Calculated properties

Measurements on unstrained Ga2O3 (β, C2/m) find a smallest direct gap of 4.9 eV (ARPES). At the DFT-HSE06 level, beta-Ga2O3 in C2/m (ε_biax = +1.2% in the (100) plane) shows a calculated smallest direct gap of 4.151 eV. According to MACE-MPA-0 (machine-learned potential), Ti8Al2C3NO2 in Cm has a shear modulus (Hill average) of 87.89 GPa, a Young's modulus (Hill average) of 220.3 GPa, a highest zone-centre vibration of the computed cell of 636.1 cm⁻¹, an energy of mixing from Ti4AlC2O and Ti4AlN2O in the P-6m2 structure of -2.859 meV/atom, a Poisson's ratio (Hill average) of 0.253 and a longitudinal speed of sound in a polycrystal of 7.626 km/s. According to DFT-r2SCAN, orthorhombic perovskite BaPbO3 has a bulk modulus of 117 GPa. At the DFT-r2SCAN level, Ti2Pd6Pt in C2/m shows a mean interband ε2 from 800 to 2500 nm of 43. At the HSE06 + spin-orbit coupling level, electron transport in K2PtTe2 in Immm shows a highest power factor over relaxation time (300 K) of 23 ×10¹⁰ W/(m K² s), a highest power factor over relaxation time (600 K) of 46 ×10¹⁰ W/(m K² s) and a highest power factor over relaxation time (900 K) of 67 ×10¹⁰ W/(m K² s). At the DFT-r2SCAN level, TaMnCoIr in Pmmm shows a quadrupole coupling size (Mn) of 15.6 MHz, a highest NQR line (Mn) of 4.56 MHz, a field gradient Vzz (Co) of 1.20 ×10²¹ V/m², a quadrupole coupling size (Co) of 12.2 MHz and a highest NQR line (Co) of 2.59 MHz. At the SevenNet-0 (machine-learned potential) level, a neutral As vacancy (site 1 of 2) in Al6P3As2Sb in Cm (36-atom cell, from the pure elements) shows a formation energy of 2.94 eV. At the at 0 K, r2SCAN level, Li2SiO3 in Cmc2_1 shows a largest clamped Pockels coefficient r of 2.15 pm/V, a clamped n³r in the best direction of 9.05 pm/V and a largest clamped n³r over the permittivity along the field of 1.25 pm/V. According to DFT-r2SCAN, ZnRhF7 in Imma has a shear modulus of 15.0 GPa, a Young's modulus of 36.3 GPa, a Poisson ratio of 0.21, a density of 3.82 g/cm³, a hydrostatic bulk modulus of 10.9 GPa and a universal anisotropy index of 4.7. At the HSE06 + spin-orbit coupling level, Si/Si0.78125Ge0.21875 on Ge(001) shows an electron barrier from the first layer into the second of 0.181 eV, a hole barrier from the first layer into the second of -0.111 eV, a calculated first layer's gap of 0.469 eV and a calculated second layer's gap of 0.539 eV. According to DFT-r2SCAN, the (001) surface of SrPdPt in Imma (ending in half a plane of Sr over 2 Pt) has a work function of 3.01 eV. According to r2SCAN+rVV10, CsHg5Br11 in C2/m has an energy above hull of 0.0 meV/atom, a cohesive energy of 1.96 eV/atom, a density of 6.11 g/cm³ and a formation energy with spin-orbit coupling of -0.730 eV/atom. At the DFT-r2SCAN level, BiMg2O4 in C2/m shows a bulk modulus of 116 GPa. At the DFT-PBEsol level, Ga4SnSe8 in R3m shows a formation energy of -0.44 eV per atom. At the r2SCAN+rVV10 level, amorphous Ga85Si15 oxide (remark: a learned potential made the glass) shows a harmonic heat capacity (500 K) of 0.626 J/(g K) and a harmonic heat capacity (600 K) of 0.652 J/(g K). According to r2SCAN+rVV10 with HSE06 band edges, the lanthanum gallate (120)/palladium(001) interface has an electron barrier of 2.98 eV. At the r2SCAN with HSE06's shift level, a-Si22.7P5.2Ge4.5O67.5 (remark: a learned potential made the glass) shows a calculated Tauc gap of 6.116 eV and a refractive index at 633 nm of 1.501. According to SevenNet-l3i5 (machine-learned potential), Co3Pt2PdNi6 in Pmm2 has a formation energy of -0.03 eV per atom. According to r2SCAN0, Bi2WO6 in Pca2_1 has a calculated least direct gap of 4.48 eV. At the r2SCAN+rVV10 level, P31c Si3N4(10-10) on Fm-3m Tl2PtCl6(110) shows a work of separation of 0.48 J/m², a shortest distance across of 2.04 Å and an interface dipole of -0.57 eV. According to DFT-r2SCAN, Zr2Zn2InAl in P-6m2 has a bulk modulus of 110 GPa. According to r2SCAN+U+rVV10, Mn(N2H5)2(SO4)2 in P-1 has a mean on site force constant (Mn) of 141 N/m, a mean on site force constant (N) of 892 N/m, a mean on site force constant (H) of 263 N/m, a mean on site force constant (S) of 1215 N/m and a mean on site force constant (O) of 348 N/m. At the DFT-r2SCAN level, NpCu2Ge2 in I4/mmm shows a volume of 17.2 Å³ per atom. Experiment gives CrSb2 (loellingite, Pnnm) a density of 7.25 g/cm³ (80 K). At the DFT-r2SCAN level, CrSb2 in C2/c shows a cohesive energy of 2.79 eV/atom and a density of 6.42 g/cm³.